[r²SCAN with HSE06 band edges] cubic zinc thioaluminate (No. 227), Fe atom occupying a Zn lattice site: 300 K emission peak width (FWHM) for capture of a CBM electron by the +1 charge state = 0.32 eV
[r²SCAN shifted to the HSE06 gap] tetragonal thallium periodate (No. 88): refractive index in the long-wavelength limit = 2.00, ε_inf = 4.00, refractive index at 589 nm = 2.10, static electronic birefringence = 0.013, birefringence (λ = 589 nm) = 0.025, constringence = 12